Computed values

1. Sn₃AlIn₂Au₄ [P3m1]: r²SCAN Au-5d N(E_F) per eV per Au atom 0.086, In-5s N(E_F) per eV per In atom 0.11, In-5p N(E_F) per eV per In atom 0.26, Al-3p N(E_F) per eV per Al atom 0.27, Sn-5s N(E_F) per eV per Sn atom 0.094, Sn-5p N(E_F) per eV per Sn atom 0.35